formula	symmetry	theory	result
Cs2CeO3	Cmc21	DFT-r2SCAN	cell volume V (Z = 4) 577.7 Å³
anatase titanium dioxide	I4_1/amd	MS0	cell volume V 138.6 Å³; number of atoms in the cell 12
Zn(NH2)F	Pmm2	r2SCAN+rVV10	cell volume V 45.60 Å³; number of formula units Z 1
HfZrAl6	Cmcm	AM05	cell volume V 539.8 Å³; number of formula units Z 4
Zr2RuVN4	P3m1	DFT (LDA)	cell volume V (8 atoms) 82.58 Å³
3R beta-CuCNS	-	DFT-HSE06	cell volume V (hexagonal axes, Z = 3) 216.0 Å³; volume per atom 18.00 Å³
Ba2CrNbO6	Fm-3m	r2SCAN+U	cell volume V (Z = 4) 523.6 Å³
V2MnSi	Ama2	DFT-r2SCAN	cell volume V (Z = 4) 193.8 Å³; volume per atom 12.11 Å³